First-principles data

## PbTl2Se2O8 (R-3m)
SevenNet-l3i5 (machine-learned potential) results
unit-cell volume (hexagonal axes): 690.0 Å³
number of atoms in the cell: 39